crystal, space group, method, result
WMoSb2, P-6m2, rSCAN, unit cell volume 78.64 Å³; number of formula units Z 1; volume per atom 19.66 Å³
trigonal Fr3HI2, "P-3m1, no. 164", GGA-PBEsol, unit cell volume 297.2 Å³; number of atoms in the cell 6
monoclinic BaSr2Ca3Mg6, "C2/m, no. 12", GGA-PBEsol, unit cell volume 800.0 Å³; number of atoms in the cell 24
tetragonal TaPt8, "I4/mmm, no. 139", r²SCAN, unit cell volume (18 atoms) 277.4 Å³